## K8Ag8Bi7InCl40 in P-1, triclinic
HSEsol results
total spin moment: 0.00 μB per formula unit

## CaLaRu2O6 in Fm-3m, cubic
BLYP results
remark: another spin order may be lower
net moment: 2.33 μB/formula unit

## Sc2SnF8 in Cmcm, orthorhombic
r2SCAN+rVV10 results
magnetic moment: 0.00 μB/formula unit

## Fe4CoPd2Ni in I4/mmm
HSE06 results
remark: another spin order may be lower
magnetic moment: 15.78 μB/formula unit

## Co2In3MnS8 in R-3m, rhombohedral
r²SCAN results
remark: another spin order may be lower
net moment: 10.00 μB/formula unit

## LiTiNiAl in F-43m, cubic
PBE results
total magnetic moment: 0.00 μB per formula unit

## VSn2S2Te2Se2 in C2/m, monoclinic
PBEsol+SOC results
remark: another spin order may be lower
total spin moment: 0.87 μB/formula unit

## Cs8PbMg3(SeO4)8·24H2O in P-1, triclinic
r²SCAN results
magnetic moment: 0.00 μB/formula unit

## TiNbMoCo in F-43m, cubic
HSE06 results
remark: other calculations of this phase find no net moment
total magnetic moment: 0.63 μB per formula unit

## MnFeCoGe in F-43m
r²SCAN results
net moment: 4.0 μB/formula unit

## Na2FeON in I2_12_12_1, orthorhombic
r²SCAN results
magnetic moment: 0.00 μB per formula unit

## V2Ru3In in P4/mmm
r²SCAN results
magnetic moment: 0.74 μB per formula unit

## hexagonal FeGe
r²SCAN results
remark: other calculations of this phase find no net moment
total spin moment: 2.02 μB per formula unit

## CaCoCrWSe6 in P-1, triclinic
r²SCAN results
remark: the magnetic order is undecided
net moment: 2.10 μB/formula unit

## Pb8Bi9Te9 in C2/m
r2SCAN+rVV10 results
total spin moment: 0.00 μB per formula unit

## Na2CdTe2 in Ibam, orthorhombic
r2SCAN+rVV10 results
magnetic moment per formula unit: 0.00 μB

## Nb3Pd4C3 in P-3
r²SCAN results
magnetic moment: 0.00 μB/formula unit

## KBiO2 in Pm, monoclinic
rev-vdW-DF2 results
total moment μ_tot: 0.00 μB per formula unit

## K2As3 in Fddd, orthorhombic
r²SCAN results
magnetic moment per formula unit: 0.00 μB

## TlAlF4 in Cmcm, orthorhombic
HSE06 results
magnetic moment: 0.00 μB/formula unit

## Rb12SiTe3F10 in Im-3m
HSE06 results
total magnetic moment per formula unit: 0.00 μB

## La4O4Br3Cl in Amm2, orthorhombic
HSE06 results
net moment per formula unit: 0.00 μB

## Eu3In2P4 in Pnnm, orthorhombic
rev-vdW-DF2 results
total spin moment: 20.89 μB/formula unit

## Cs2KCu3F12 in C2/m, monoclinic
r²SCAN results
total magnetic moment per formula unit: 0.00 Bohr magnetons

## Mn3CoSi in P213
PBE results
total magnetic moment: 0.00 μB/formula unit

## Zn2NiO3 in P-3m1
r2SCAN+rVV10 results
net moment: 0.00 μB/formula unit

## Ga2SiO5 in I4_1/amd, tetragonal
r²SCAN results
net magnetic moment: 0.00 μB per formula unit

## TlMnHf2F11 in C2/m, monoclinic
PBE+U results
remark: another spin order may be lower
total magnetic moment per formula unit: 5.00 μB

## YTiSe in P4/nmm, tetragonal
r2SCAN+SOC results
remark: another spin order may be lower
net moment per formula unit: 0.81 μB

## InNbO3 in R-3, rhombohedral
HSE06 results
total spin moment per formula unit: 0.00 μB

## Sr(IO3)2·H2O in P2_1/c, monoclinic
r2SCAN0 results
magnetic moment per formula unit: 0.00 μB

## PrNi3Ge2 in P6/mmm, hexagonal
PBE results
remark: 4f moments left out
total spin moment: 0.00 μB per formula unit